compound, space group, system, method, remark, result
B7Na3O12, P-1, -, r²SCAN, -, elastic constant (C45) -3.6 GPa; elastic constant (C46) -0.5 GPa; elastic constant (C56) -7.6 GPa
ordered Ba0.25Sr0.75F2, Pm-3m, V_F, r2SCAN with HSE06 band edges, -, zero phonon line (hole capture at charge 0) 6.88 eV; relaxation energy (hole capture at charge 0) 1.53 eV; mean phonon energy (hole capture at charge 0) 30 meV; lower bound on the Huang Rhys factor (hole capture at charge 0) 50.4; classical barrier to nonradiative capture (hole capture at charge 0) 4.66 eV; emission peak if radiative (hole capture at charge 0) 5.35 eV
BaLa2S4, Cmcm, -, HSE, -, calculated band gap 2.43 eV
CoMg2Sn2, C2/c, -, r²SCAN, -, volume 21.8 Å³/atom
CaSn3Te4, I4/mmm, -, r2SCAN+rVV10 shifted to the HSE06 gap, -, calculated onset above band gap 0.15 eV; onset of direct absorption at 10 per μm 1.05 eV; direct absorption at 589 nm 99 per μm; efficiency of an ideal solar cell 0.5 μm thick by direct absorption 9.1 %
AgBr6Ca2Na, R3, -, r2SCAN+rVV10, -, mean electron effective mass 0.39 m_e
Ba5O2P2, Ima2, holes in the valence band, r2SCAN + SOC, -, Seebeck coefficient at 900 K (doping 1e+18 per cm³) 751 μV/K; Seebeck coefficient at 900 K (doping 1e+19 per cm³) 556 μV/K; Seebeck coefficient at 900 K (doping 1e+20 per cm³) 358 μV/K; Seebeck coefficient at 900 K (doping 1e+21 per cm³) 166 μV/K
Sb2Te3(0001) [R-3m] with a K2SO4(100) [Pnma] overlayer, -, -, r2SCAN+rVV10, -, work of separation 0.156 J/m²; shortest distance across 3.23 Å; interface dipole -0.294 eV
RbCaAu2As2, P-3m1, "neutral Ca vacancy, Ca-rich", r²SCAN, -, formation energy 4.63 eV
Sr2YVO6, C2/m, -, r²SCAN, -, bulk modulus 154 GPa
VH2(111) [Fm-3m] on an AlN(10-10) [P63mc] substrate, -, -, r2SCAN+rVV10 with HSE06 band edges, this method failed a lab check: a barrier's change between two metals on one substrate, electron barrier 2.77 eV; hole barrier 2.88 eV
Cs2ThI6, Fm-3m, -, HSE, -, calculated band gap 3.83 eV
ordered Sr0.5Ca0.5S, P4/mmm, -, r2SCAN+rVV10, -, mean electron effective mass 0.43 m_e
Ba2In6MgNi, R-3m, -, r²SCAN, -, plasma frequency 3.11 eV; rms Fermi velocity 5.00 ×10⁵ m/s; resistivity times mean free path 27.6 ×10⁻¹⁶ Ω m²; lowest plasma frequency 2.68 eV; highest plasma frequency 3.30 eV; resistivity times mean free path along best axis 24.7 ×10⁻¹⁶ Ω m²
CsNa2PuCl6, R3, -, r2SCAN+rVV10, -, energy above hull 51 meV/atom; cohesive energy 3.77 eV/atom; density 3.62 g/cm³; formation energy with spin-orbit coupling -2.297 eV/atom
SrHfF6, Fm-3m, -, HSE, -, calculated band gap 9.28 eV
Al3CoNiRu, P4mm, "biaxially strained by +2% in the (001) plane, cell otherwise fixed", r2SCAN+rVV10, -, calculated band gap 0.00 eV
Cl5GaHf, C2/c, -, r2SCAN+rVV10, -, electron mass (along c) 0.90 m_e; electron mass (along b) 1.7 m_e; electron mass (normal to the bc plane) 2.1 m_e
SrAl2GeO6, C2/c, -, r²SCAN, -, rms displacement along one axis at 298 K (Sr) 0.104 Å; rms displacement along one axis at 298 K (Al) 0.080 Å; rms displacement along one axis at 298 K (Ge) 0.082 Å; rms displacement along one axis at 298 K (O) 0.104 Å
MoO8V2, Cmm2, -, r2SCAN+rVV10, -, "density-of-states mass of the electrons 1.70 mₑ; density-of-states mass of the holes 4.71 mₑ; electrons' least distance to the next band, among the states near their edge 1.16 eV; electron mass in the lightest direction 0.54 mₑ; electron mass in the heaviest direction 5.25 mₑ; distance from the electrons' edge to the other spin's 0.00 eV"
FeGaHf, Amm2, -, r²SCAN, -, log moment slope with log volume 1.36; hydrostatic bulk modulus 138 GPa
Al2Pt4ScY, P-6m2, -, r²SCAN, -, permittivity at 633 nm (ε1) -1.7; permittivity at 633 nm (ε2) 13
I8In2Mn, C2/m, -, HSE, -, calculated least direct gap 2.57 eV; calculated band gap with spin-orbit coupling 2.32 eV
Li7Ge2, Cmmm, -, r²SCAN, -, permittivity at 633 nm (ε1) 8.6; permittivity at 633 nm (ε2) 21